Computed values

r²SCAN gives CaRuF5 (P21/c) an elastic constant (C44) of 27.5 GPa, an elastic constant (C55) of 20.9 GPa, an elastic constant (C66) of 67.4 GPa, an elastic constant (C15) of 7.7 GPa, an elastic constant (C25) of 10.8 GPa and an elastic constant (C35) of -11.3 GPa.
r²SCAN gives BeZnS2 (P-4m2, #115) an elastic constant (C11) of 161 GPa, an elastic constant (C12) of 32.9 GPa, an elastic constant (C13) of 66.1 GPa, an elastic constant (C33) of 136 GPa, an elastic constant (C44) of 63.1 GPa and an elastic constant (C66) of 32.6 GPa.
r2SCAN+rVV10 and r2SCAN gives BeHg2Te3 (Cmc21, #36) an elastic constant (C11) of 76.0 GPa, an elastic constant (C12) of 38.5 GPa, an elastic constant (C13) of 27.7 GPa, an elastic constant (C22) of 78.7 GPa, an elastic constant (C23) of 28.5 GPa and an elastic constant (C33) of 92.2 GPa.
r2SCAN+rVV10 predicts that RbGdSe2 (R-3m) has an elastic constant (C11) of 77.6 GPa, an elastic constant (C12) of 21.3 GPa, an elastic constant (C13) of 24.4 GPa, an elastic constant (C33) of 68.7 GPa, an elastic constant (C44) of 26.6 GPa and an elastic constant (C14) of 10.6 GPa.
r²SCAN gives copper(II) hexafluorozirconate (CuZrF6) (P-1, #2) an elastic constant (C45) of -3.7 GPa, an elastic constant (C46) of 0.4 GPa and an elastic constant (C56) of 11.0 GPa.
r²SCAN predicts that V2CoRh6 (Fmmm) has an elastic constant (C44) of 122 GPa, an elastic constant (C55) of 187 GPa and an elastic constant (C66) of 141 GPa.
r²SCAN predicts that Ag3(SO4)F (P-43m) has an elastic constant (C11) of 81.1 GPa, an elastic constant (C12) of 70.5 GPa and an elastic constant (C44) of 9.0 GPa.
r²SCAN predicts that MoMnSb (F-43m) has an elastic constant (C11) of 296 GPa, an elastic constant (C12) of 82.8 GPa and an elastic constant (C44) of 42.4 GPa.